compound & symmetry & theory & calculated E_gap [eV] \\
\hline
rhombohedral calcium zirconium oxide Ca2Zr7O16 & R-3 & HSE06 hybrid DFT & 5.49 \\